Simulation summary

When ZrTiN (C2/m) is calculated with r2SCAN meta-GGA (remark: metallic, and in good metals electrons carry most of the heat), the longitudinal wave speed cL is 6.71 km s⁻¹, the shear-wave speed cs is 3.57 km s⁻¹, the mean acoustic wave velocity is 3.99 km s⁻¹, the Debye temp. is 488 K and the minimum phonon thermal conductivity is 1.3 W m-1 K-1.